r2SCAN+SOC gives conduction-band electrons in Ba₃Hf₂Se₇ (I4/mmm) (remark: The undoped crystal's own electrons and holes change the coefficient by 10 μV/K or more up to 10¹⁸ per cm³ at 600 K and up to 10¹⁹ at 900 K, and the second set's often at heavier doping and lower temperature too. Those values hang on the gap, and on giving electrons and holes the same relaxation time. r2SCAN usually makes a gap too narrow. HSE06 gives these bands a gap of 0.94 eV) a thermoelectric power at 300 K and a carrier density of 1e+18 cm⁻³ of -409 μV/K, a thermoelectric power at 300 K and a carrier density of 1e+19 cm⁻³ of -216 μV/K and a thermoelectric power at 300 K and a carrier density of 1e+20 cm⁻³ of -70 μV/K.

DFT-r2SCAN gives ZrNiIrIn (F4̄3m) a CIELAB lightness L* of 71, a color coordinate a* of 0.00, a b* coordinate in CIELAB colour space of -6 and a CIELAB chroma of 6.

DFT-r2SCAN predicts that HfTiMnFe (P4mm) has a PDOS(EF) of hafnium 5d orbitals per eV per atom of Hf of 0.67, a PDOS(EF) of titanium 3d orbitals per eV per atom of Ti of 0.76, a PDOS(EF) of manganese 3d orbitals per eV per atom of Mn of 1.12 and a PDOS(EF) of iron 3d orbitals per eV per atom of Fe of 0.68.

DFT-HSE06 gives Si on O's site in amorphous Zr2Al2O7 (mean over sites) (remark: this method failed its lab check; a learned potential made the glass; only 3 of 6 sites gave a value) an effective U for charge state 0 of 1.19 eV.

DFT-r2SCAN predicts that LaPtZn₂ (Cmcm) has a PDOS(EF) of lanthanum 5d orbitals per eV per atom of La of 0.74, a PDOS(EF) of lanthanum 4f orbitals per eV per atom of La of 0.11, a PDOS(EF) of platinum 5d orbitals per eV per atom of Pt of 0.14 and a PDOS(EF) of zinc 3d orbitals per eV per atom of Zn of 0.008.

r2SCAN+rVV10 predicts that Ca₂AsI (R3̄m) has an elastic constant C11 of 74.6 GPa, an elastic constant C12 of 20.4 GPa, an elastic constant C13 of 19.4 GPa, an elastic constant C33 of 55.7 GPa, an elastic constant C44 of 20.9 GPa and an elastic constant C14 of 3.2 GPa.

r2SCAN+rVV10 predicts that F-43m InP(111)B on Cmm2 V2MoO8(010) has an interfacial work of separation of 0.79 J m⁻² and a minimum atom–atom distance between film and substrate of 2.09 Å.

DFT-r2SCAN predicts that La₃Co₄Si₄ (Immm) has a cell volume per atom of 18.3 A^3/atom.

DFT-r2SCAN gives TbFe₂Al (P3̄m1) a cell volume per atom of 16.8 A^3/atom.

DFT (LDA) predicts that Mn2IrCo2PtAl2 (P-4m2) has a DOS within ~0.2 eV of EF of 0.370 states/eV per atom, a spin polarization near EF of 86.01 % and a largest on-site spin moment of 3.224 μ_B.

r2SCAN+rVV10 gives C₄₀H₂₆Br₂ (C2) a B0 of 11 GPa.

DFT-r2SCAN predicts that Zn₂TaN₃ (Cmc2₁) has a distance to the convex hull of 0.0 meV atom⁻¹, a cohesion energy of 4.90 eV/atom, a ρ of 7.78 g/cm³ and a ΔHf (incl. SOC) of -0.688 eV/atom.